First-principles data

| formula | symmetry | method | result |
|---|---|---|---|
| GeSb2Te4 | R3m | LDA | cell volume V (hexagonal axes, 21 atoms) 630.9 Å³; volume per atom 30.04 Å³ |
| Ta6W5Ge | #71 | r²SCAN | cell volume V 402.7 Å³; number of formula units Z 2; volume per atom 16.78 Å³ |
| GeO2 | #182 | PET-OMat-S (machine-learned potential) | cell volume V (Z = 4) 217.4 Å³ |
| SnSiGe2O8 | Imm2 | GGA-PBEsol | cell volume V 233.1 Å³; number of atoms in the cell 24; volume per atom 9.714 Å³ |